{"formula": "Ru2TaIn", "sg": "Fm-3m", "case": "temperature: 300", "xc": "Boltzmann equation in PET-MAD, on a structure that the potential relaxed and DFT didn't", "mean frequency-normalised phonon linewidth at 300 K from MLIP-based Boltzmann transport [%]": 0.40, "proportion of lattice thermal conductivity due to interband phonon tunnelling at 300 K (Boltzmann transport, machine-learned interatomic potential) [%]": 0.78, "relative contribution of four-phonon processes to the scattering of heat-carrying modes at 300 K, from the Boltzmann transport equation with a machine-learned potential [%]": 6.3, "phonon mean free path at 50% cumulative lattice thermal conductivity at 300 K (BTE, machine-learning potential) [nm]": 34.7}